First-principles data

chromium gallium carbide (Cr2GaC) (space group P63/mmc, no. 194), Ba as a dilute alloying solute by DFT-r2SCAN (remark: it replaces Cr) → dissolution energy at saturation 4.38 eV, volume change ΔV 22.8 Å³ per solute atom
indium sesquitelluride (In2Te3) (space group R3m, no. 160), temperature: 300 by Boltzmann equation in PET-MAD, on a structure that the potential relaxed and DFT didn't → directionally averaged lattice contribution to the thermal conductivity at 300 K (MLFF + BTE) 1.14 W m⁻¹ K⁻¹, phonon thermal conductivity in the direction of highest conductivity at 300 K from Boltzmann transport calculations with an ML potential 1.48 W m⁻¹ K⁻¹, lowest principal lattice thermal conductivity (LTC) at 300 K from a phonon BTE calculation with a machine learning potential (MLP) 0.46 W m⁻¹ K⁻¹, max/min LTC anisotropy at 300 K (MLIP-BTE) 3.23, Tr(κL)/3 of the isotope-pure crystal at 300 K from the phonon Boltzmann equation with an ML interatomic potential 1.14 W m⁻¹ K⁻¹, mean relative phonon linewidth at 300 K (BTE, machine-learning potential) 4.35 % [observed: In2Te3 (α, F-43m): thermal conductivity 1.122 W/(m K) (300 K)]